Formula; Symmetry; Functional; Valence-band separation E_v1 − E_v2 [eV]
sodium tantalum niobium selenide Na2TaNbSe4; P-6m2; r²SCAN; 0.59
lithium thallium cerium bromide LiTlCeBr6; P-31c; r²SCAN+rVV10; 0.42
Ca2Pd(PO4)2; C2/m; r²SCAN; 0.12
RbTh2(PO4)3; C2/c; r²SCAN; 0.00
Ba3In(BO3)3; R-3; r²SCAN; 0.00
Y2BeAlBO7; P21; r²SCAN; 0.00
cesium lithium protactinium selenide Cs2LiPaSe4; P2/m; r²SCAN+rVV10; 0.21
strontium yttrium hydride SrY2H8; Immm; r²SCAN; 1.78
lithium yttrium silver oxide LiY4AgO8; Cmmm; r²SCAN; 0.00
K2TiI2Br4; C2/m; r²SCAN+rVV10; 0.01
SiH3F; P21/c; r²SCAN+rVV10; 0.00
Sr2WO5; Cmcm; r²SCAN; 0.00